Calculated properties

Q: What does DFT-r2SCAN give for tetragonal Mn2Ba2CsH11 (I4/mmm)?
A: The unit cell volume is 506.9 Å³, the number of formula units Z is 2 and the volume per atom is 15.84 Å³.